Simulation summary

Bi6Ca4O13 [Amm2], neutral vacancy on the O sublattice (site 1 of 5), supercell size: 46 atoms, reference: pure elements; BEEF-vdW (remark: doubtful: it includes the strain energy of another functional's geometry); defect formation energy 1.96 eV